Cs4Rb8Cu12V7SbO32 [R3m], (20-25) facet by r2SCAN meta-GGA (remark: perhaps lowered by a distortion) => surface formation energy 0.43 J m⁻²
BiReO4 [Cmcm], (100) facet by r2SCAN meta-GGA => surface formation energy 1.07 J m⁻²
Ti2TaNb8 [C2/m], (001) facet, 12.3-Å-thick slab by HISS (remark: doubtful: it includes the strain energy of another functional's geometry) => surface formation energy 2.48 J m⁻²
LiIrB [Fddd], (010) facet, top layer a half layer of Li, then B by r2SCAN meta-GGA => surface formation energy 2.04 J m⁻²
La5GdO8 [P3m1], (01-13) facet by r2SCAN meta-GGA (remark: may be polar) => surface formation energy 0.72 J m⁻²
CoIr2S4 [Fd-3m], (311) facet by r2SCAN+rVV10 => surface formation energy 1.46 J m⁻²
V7SbO20 [P1], (01-1) facet by r2SCAN+rVV10 (remark: may be polar) => surface formation energy 0.69 J m⁻²
Ti3TaN4 [Pm-3m], (100) surface by r2SCAN+rVV10 => surface formation energy 1.84 J m⁻²
TiTa2B2 [P4/mbm], (221) facet by r2SCAN meta-GGA => surface formation energy 3.31 J m⁻²
Li2PdSi [P63/mmc], (0001) facet by r2SCAN meta-GGA => surface formation energy 0.22 J m⁻²
Ca2Al2O5 [Ima2], (011) surface by r2SCAN meta-GGA (remark: may be polar) => surface formation energy 1.70 J m⁻²
Cu2HgSiTeS3 [Cm], (010) surface by r2SCAN meta-GGA => surface formation energy 0.39 J m⁻²
SrO2 [Cmmm], (010) facet by r2SCAN meta-GGA => surface formation energy 0.10 J m⁻²
Ru4Ir5 [I4/mmm], (411) surface by r2SCAN meta-GGA => surface formation energy 3.03 J m⁻²
InGa3O6 [Cm], (100) facet by r2SCAN meta-GGA => surface formation energy 0.63 J m⁻²
WCr2 [Fd-3m], (211) facet, treated as non-magnetic by r2SCAN meta-GGA => surface formation energy 3.62 J m⁻²
Sc4CSb2 [I4/mmm], (103) surface, ending in half a plane of Sc over Sc and Sb by r2SCAN meta-GGA => surface formation energy 1.24 J m⁻²
Ag2ZnBr2Cl2 [C2], (110) facet by r2SCAN+rVV10 (remark: perhaps lowered by a distortion) => surface formation energy 0.32 J m⁻²
AlSi3AsSe6 [R3m], (10-17) facet by r2SCAN+rVV10 (remark: may be polar) => surface formation energy 0.36 J m⁻²
MgNbCo2 [P4/mmm], (110) facet, 6.4-Å-thick slab by DFT (PBEsol) => surface formation energy 1.93 J m⁻²
Na3AuO2 [Ibam], (112) facet by r2SCAN meta-GGA => surface formation energy 0.51 J m⁻²
Rb5Sb2As2 [C2/m], (20-1) facet by r2SCAN meta-GGA => surface formation energy 0.23 J m⁻²
Mg2Ni3P [R-3m], (0001) facet, top layer a half layer of P, then Mg by r2SCAN meta-GGA => surface formation energy 1.42 J m⁻²
MnPt4Ag [P4/mmm], (113) surface by r2SCAN meta-GGA => surface formation energy 1.54 J m⁻²